r2SCAN+rVV10 shifted to the HSE06 gap gives ordered PbTe0.8Se0.2 (I4/mmm) an ordinary refractive index at 589 nm of 7.51 and a n_c(589 nm) of 7.50.